Q: What does r²SCAN+rVV10 give for Ba6Bi3O [Cmc21, no. 36]?
A: The bulk modulus B0 is 23 GPa.

Task: estimate the r²SCAN+rVV10 result for TlGeIBr2 [Cm, no. 8].
Answer: me* at 4° from c 0.073 m0, me* (4° from a*) 0.98 m0 and electron m* (∥ b) 1.1 m0

Q: What does r²SCAN give for Y3Ir2Al9 [Immm, no. 71]?
A: The mean Y Bader volume is 15.7 Å³, the mean Ir Bader volume is 36.6 Å³ and the mean Al Bader volume is 14.9 Å³.

Q: What does r²SCAN give for RbY3F10 [Fm-3m, no. 225] (calculated at 300 K)?
A: The median phonon MFP for thermal transport is 44 nm, the median group speed of heat-conducting phonon modes is 2.7 km s⁻¹ and the median phonon lifetime (heat-carrying modes) is 11 ps.

Task: estimate the HSE06+SOC result for holes in Cs3(NH3)4F3 [I-43d] (remark: The holes are so heavy that they may hop rather than move in bands, which the calculation assumes).
Answer: (S²σ/τ)_max at T = 300 K 7.6 ×10¹⁰ W/(m K² s), (S²σ/τ)_max at T = 600 K 7.9 ×10¹⁰ W/(m K² s) and (S²σ/τ)_max at T = 900 K 6.7 ×10¹⁰ W/(m K² s)

Q: What does PET-OMAD-S (machine-learned potential) give for MgHg3S3Se [R3m]?
A: The lowest optical-branch frequency at the BZ center (negative for an imaginary mode) is 20.06 cm-1.

Q: What does r²SCAN with HSE06 band edges give for La5Si3 on ZnO(0001) (remark: this method failed its lab check)?
A: The electron barrier height is -1.03 eV and the hole barrier height is 3.52 eV.

Q: What does GFN1-xTB (tight binding) give for TiMo3S2Se6 [P3m1] (remark: doubtful: it relaxed to a cell whose proportions differ from the given one's by over 8%)?
A: The V/N is 19.4 Å³ per atom.

Task: estimate the r²SCAN result for TiBeC [P63/mmc, no. 194].
Answer: bulk modulus B0 229 GPa

Task: estimate the r²SCAN result for Ca2Rh2Sn [C2/c, no. 15].
Answer: bulk modulus B0 75 GPa

Task: estimate the r²SCAN+rVV10 result for the MoO2(−101) (tugarinovite structure)–Rh(001) interface (remark: this method failed its lab check).
Answer: work of separation 2.70 J m⁻², work of adhesion (capped at twice the metal surface energy) 2.70 J m⁻² and wetting angle θ 97 degrees

Task: estimate the r²SCAN result for Nb2NiSi2 [P4/mbm].
Answer: V/N 14.3 Å³ per atom

Q: What does r²SCAN give for β-LiRhO2?
A: The Vzz at the O nucleus is -2.58 ×10²¹ V/m², the quadrupole asymmetry parameter for oxygen is 0.00, the O quadrupolar coupling constant CQ (absolute value) is 1.60 MHz and the frequency of the uppermost O NQR line is 0.479 MHz.

Task: estimate the r²SCAN result for Zr3Al4C6(10-17) surface [R-3m, no. 166] (terminated by Al over C and C).
Answer: surface energy per unit area 1.73 J m⁻²

Task: estimate the r²SCAN result for BaSb2O6 [P-31m, no. 162] (calculated at 600 K).
Answer: median phonon MFP for thermal transport 11 nm, median group speed of heat-conducting phonon modes 2.7 km s⁻¹ and median phonon lifetime (heat-carrying modes) 5.2 ps

Q: What does r²SCAN with HSE06 band edges give for the oxygen self-interstitial in reidite (ZrSiO4) [I41/a, no. 88]?
A: The N_unpaired (q = +2) is 0.00, the N_unpaired (q = +1) is 1, the N_unpaired (q = 0) is 0.00 and the N_unpaired (q = -2) is 0.00.

Experimentally, CoSb2 (P21/c) has a formation enthalpy of -13 kcal/mol (single crystal, 298 K).
Task: estimate the r²SCAN result for monoclinic CoSb2 [P21/c, no. 14].
Answer: formation enthalpy -0.09 eV atom⁻¹

Q: What does HSE06 give for Tl2SrZnF6 [C2/m, no. 12]?
A: The calculated band gap is 5.28 eV.

Q: What does r²SCAN+rVV10 give for NaGeVSe3 [P21/m]?
A: The V/N is 22.8 Å³ per atom.

Q: What does r²SCAN give for Np2O2Te [I4/mmm, no. 139]?
A: The electron DOS mass mde is 4.5 m0, the conduction band effective density of states Nc at 300 K is 2.4e+20 cm^-3, the energy difference from the first conduction band to the next with the same spin is 0.01 eV, the effective hole mass is 7.6 m0, the valence band DOS mass is 19 m0 and the VB effective density of states at 300 K is 2.1e+21 cm^-3.

Q: What does r²SCAN give for NaGe3P3 [Pmc21, no. 26] (remark: signs depend on the cell's orientation)?
A: The electro-optical coefficient r33 is 1.98 pm/V, the electro-optical coefficient r13 is 0.74 pm/V, the electro-optical coefficient r42 is -0.61 pm/V, the electro-optical coefficient r51 is 0.48 pm/V and the electro-optical coefficient r23 is -0.15 pm/V.

Task: estimate the r²SCAN+rVV10 result for Cs2SeCl6 [Fm-3m, no. 225] (calculated at 300 K).
Answer: κph 0.87 W/(m·K), lattice thermal conductivity without isotope scattering 0.90 W/(m·K), κ_lat (grain size 100 nm) 0.74 W/(m·K), lattice thermal diffusivity αL 0.65 mm²/s, heat capacity at constant volume (Cv) 1.34 MJ/(m³ K) and anharmonic phonon linewidth as a percentage of phonon frequency (weighted by heat capacity) 4.8

Q: What does r²SCAN give for LaIr4In2Ge4 [I-42m, no. 121]?
A: The In quadrupolar coupling constant CQ (absolute value) is 420 MHz, the frequency of the uppermost In NQR line is 66.0 MHz, the Vzz at the Ge nucleus is -16.8 ×10²¹ V/m², the quadrupole asymmetry parameter for germanium is 0.32, the Ge quadrupolar coupling constant CQ (absolute value) is 79.7 MHz and the frequency of the uppermost Ge NQR line is 13.2 MHz.

Q: What does PBEsol+DMFT give for Co3AsTe4 [I-42m, no. 121]?
A: The calculated band gap is 0.00 eV.

Task: estimate the r²SCAN result for SrSc4O6 [Cmcm, no. 63].
Answer: T_lum (film thickness 10 nm) 85 %, width of the hyperbolic region 0.69 eV and mean imaginary dielectric constant ε₂ due to interband transitions at wavelengths of 800 to 2500 nm 8.0

Task: estimate the HSE06 result for RbTl2TiCl6 [P-1, no. 2].
Answer: calculated band gap 2.57 eV

Q: What does r²SCAN give for Zn2TiON2 [Cmc21]?
A: The effective e33 along the optimum direction is 1.11 C/m², the highest longitudinal piezoelectric charge constant d is 5.8 pC/N, the max. shear d coefficient is 10.7 pC/N, the absolute value of the hydrostatic piezoelectric charge coefficient is 2.7 pC/N, the maximum g33 over all directions is 54.1 mV m/N and the maximum k_t² is 4.6 %.

Task: estimate the HSE06 result for beta-Sn [I41/amd] (-3.6% uniaxial strain along [100], other dimensions held).
Answer: D(E) averaged from about 0.2 eV below to about 0.2 eV above EF 0.387 states/eV per atom, mean Fermi velocity ⟨vF⟩ 14.86 10⁵ m/s and uniaxial stress (tension positive) -3.178 GPa

Q: What does GGA-PBEsol give for LaRh2Si2O [I4/mmm, no. 139]?
A: The D(E) averaged from about 0.4 eV below to about 0.4 eV above EF is 0.404 states/eV per atom.

Task: estimate the r²SCAN+rVV10 result for Rb2PrCl5 [Pnma, no. 62] (remark: 4f levels left out).
Answer: energy above the ground-state hull 0.0 meV/atom and mass density 3.46 g/cm^3

Task: estimate the r²SCAN-L result for Ti6Cd2Cu [Fmmm, no. 69] (under uniaxial strain of +2.25% in the [010] direction).
Answer: D(E) averaged from about 0.2 eV below to about 0.2 eV above EF 0.852 states/eV per atom

Q: What does HSE06 give for Ba2Ag2AsSb [P-6m2, no. 187]?
A: The V/N is 30.0 Å³ per atom.